Simulation summary

tetragonal BeHg4Se5 [I-4, tetragonal] was studied in G0W0@r2SCAN, where its theoretical G0W0 band gap equals 0.52 eV.